With r2SCAN+rVV10, we obtain for SrHg(100) [Pm-3m]/CuAlTe2(001) [I-42d] a shortest distance across of 3.06 Å.

With r2SCAN+rVV10, we obtain for P63/mmc CuS(0001) on Fm-3m Au(111) a shortest distance across of 2.60 Å.

With r2SCAN+rVV10, we obtain for P63/mmc Zr(10-10) on I4/mmm Ba4As2O(001) a shortest distance across of 2.75 Å and an interface dipole of 1.57 eV.

With r2SCAN+rVV10, we obtain for P21/c LaVO4(010) on Fd-3m Si(111) a shortest distance across of 1.72 Å.

Calculations on Zn(0001) [P6_3/mmc]/ZnSe(110) [F-43m] with r2SCAN+rVV10 yield a shortest distance across of 2.60 Å and an interface dipole of -0.417 eV.

Calculations on Cu(100) [Fm-3m]/MgSiAs2(001) [I-42d] with r2SCAN+rVV10 yield a shortest distance across of 2.36 Å and an interface dipole of -0.633 eV.

With r2SCAN+rVV10, we obtain for Co2Si(001) [Pnma]/B6As(10-11) [R-3m] a shortest distance across of 2.05 Å and an interface dipole of -0.629 eV.

With r2SCAN+rVV10, we obtain for Pm-3m SrMg(100) on Fm-3m CsF(100), fit 2 a shortest distance across of 2.00 Å and an interface dipole of 3.34 eV.

Calculations on Ti3SiC2(0001) [P6_3/mmc]/La2O3(0001) [P-3m1] with r2SCAN+rVV10 yield a shortest distance across of 2.08 Å and an interface dipole of 3.03 eV.

Calculations on YB12(111) [Fm-3m]/Al2O3(01-12) [R-3c] with r2SCAN+rVV10 yield a shortest distance across of 1.47 Å.

Calculations on Im-3m Na(110) on I41md NbP(001), fit 4 with r2SCAN+rVV10 yield a shortest distance across of 3.25 Å.

With r2SCAN+rVV10, we obtain for P6/mmm MgB2(10-10) on P-4m2 InGaAs2(112) [zincblende (110)] a shortest distance across of 2.03 Å and an interface dipole of 0.15 eV.

Calculations on FeF2(101) [P4_2/mnm]/Si2N2O(100) [Cmc2_1] with r2SCAN+rVV10 yield a shortest distance across of 1.64 Å.

With r2SCAN+rVV10, we obtain for Rh2P(110) [Fm-3m]/InS(100) [Pnnm] a shortest distance across of 2.42 Å and an interface dipole of -0.94 eV.

With r2SCAN+rVV10, we obtain for Mg(0001) [P6_3/mmc]/Ge2Sb2Te5(0001) [P-3m1] a shortest distance across of 2.87 Å and an interface dipole of -0.35 eV.

Calculations on PrHg(100) [Pm-3m]/YInO3(10-10) [P6_3cm] with r2SCAN+rVV10 yield a shortest distance across of 2.19 Å and an interface dipole of 0.14 eV.